HoHg(110)/Tm2O3(110) by r2SCAN+rVV10 (remark: this method failed a lab check: work of separation) => work of separation W_sep 2.28 J/m2
In(101)/SrPd2(111) by r2SCAN+rVV10 => work of separation W_sep 1.73 J/m2, shortest nearest-neighbour distance across the interface 2.78 Å, CPD 1.06 eV
Cmcm ZrGe2(001) on Pnnm FeP2(001) by r2SCAN+rVV10 (remark: this method failed a lab check: work of separation) => work of separation W_sep 2.49 J/m2
AlN(10-10)/BaAl2O4(10-10), coincidence cell 2 by r2SCAN+rVV10 => work of separation W_sep 3.35 J/m2, shortest nearest-neighbour distance across the interface 1.82 Å, interfacial dipole shift 1.52 eV